First-principles data

YZn12 (I4/mmm); r²SCAN; mean on site force constant (Y) 110 N/m; mean on site force constant (Zn) 83 N/m
tetragonal samarium oxychloride (No. 129); r²SCAN; mean on site force constant (Sm) 208 N/m; mean on site force constant (O) 185 N/m; mean on site force constant (Cl) 63 N/m